| Crystal | Space group | Theory | Result |
|---|---|---|---|
| orthorhombic AgCrSnSe4 | Imma | DFT (r2SCAN) | F_vib(50 K) 27 meV per atom; F_vib(100 K) 22 meV per atom; F_vib(200 K) -1 meV per atom; F_vib(298 K) -34 meV per atom; F_vib(600 K) -180 meV per atom; F_vib(1000 K) -432 meV per atom |
| monoclinic CrSbO5 | C2/c | r2SCAN+U | F_vib(50 K) 76 meV per atom; F_vib(100 K) 74 meV per atom; F_vib(200 K) 66 meV per atom; F_vib(298 K) 51 meV per atom; F_vib(600 K) -31 meV per atom; F_vib(1000 K) -192 meV per atom |
| orthorhombic Rb3TaS4 | Pnma | r2SCAN+rVV10 | F_vib(50 K) 27 meV per atom; F_vib(100 K) 20 meV per atom; F_vib(200 K) -6 meV per atom; F_vib(298 K) -44 meV per atom; F_vib(600 K) -201 meV per atom; F_vib(1000 K) -468 meV per atom |
| monoclinic Lu15ScO24 | C2 | DFT (r2SCAN) | F_vib(50 K) 59 meV per atom; F_vib(100 K) 57 meV per atom; F_vib(200 K) 46 meV per atom; F_vib(298 K) 28 meV per atom; F_vib(600 K) -67 meV per atom; F_vib(1000 K) -248 meV per atom |
| A15 Ti3Pt | - | DFT (r2SCAN) | F_vib(50 K) 33 meV per atom; F_vib(100 K) 30 meV per atom; F_vib(200 K) 14 meV per atom; F_vib(298 K) -14 meV per atom; F_vib(600 K) -140 meV per atom; F_vib(1000 K) -367 meV per atom |
| tetragonal Cs3GeF7 | P4/mbm | DFT (r2SCAN) | F_vib(50 K) 40 meV per atom; F_vib(100 K) 34 meV per atom; F_vib(200 K) 12 meV per atom; F_vib(298 K) -19 meV per atom; F_vib(600 K) -156 meV per atom; F_vib(1000 K) -396 meV per atom |
| orthorhombic TiRhSi | Pnma | DFT (r2SCAN) | F_vib(50 K) 44 meV per atom; F_vib(100 K) 42 meV per atom; F_vib(200 K) 29 meV per atom; F_vib(298 K) 7 meV per atom; F_vib(600 K) -102 meV per atom; F_vib(1000 K) -305 meV per atom |
| AgSe2O5 | C2/c | r2SCAN+rVV10 | F_vib(50 K) 63 meV per atom; F_vib(100 K) 60 meV per atom; F_vib(200 K) 47 meV per atom; F_vib(298 K) 26 meV per atom; F_vib(600 K) -74 meV per atom; F_vib(1000 K) -263 meV per atom |
| rhombohedral CdGaSbS | R3m | r2SCAN+rVV10 | F_vib(50 K) 29 meV per atom; F_vib(100 K) 23 meV per atom; F_vib(298 K) -33 meV per atom; F_vib(600 K) -179 meV per atom; F_vib(1000 K) -432 meV per atom |
| GdRh3C | Pm-3m | DFT (r2SCAN) | F_vib(50 K) 35 meV per atom; F_vib(100 K) 31 meV per atom; F_vib(200 K) 12 meV per atom; F_vib(298 K) -17 meV per atom; F_vib(600 K) -149 meV per atom; F_vib(1000 K) -383 meV per atom |
| triclinic NaTbP2S6 | P-1 | DFT (r2SCAN) | F_vib(50 K) 46 meV per atom; F_vib(100 K) 43 meV per atom; F_vib(200 K) 27 meV per atom; F_vib(298 K) 1 meV per atom; F_vib(600 K) -116 meV per atom; F_vib(1000 K) -329 meV per atom |
| monoclinic Mn2HfSe6 | C2/m | r2SCAN+rVV10 | F_vib(50 K) 29 meV per atom; F_vib(100 K) 24 meV per atom; F_vib(200 K) 4 meV per atom; F_vib(298 K) -28 meV per atom; F_vib(600 K) -167 meV per atom; F_vib(1000 K) -412 meV per atom |